Hf6MnAsP (P-6) | GGA-PBEsol | cell volume V 161.2 Å³ | number of atoms in the cell 9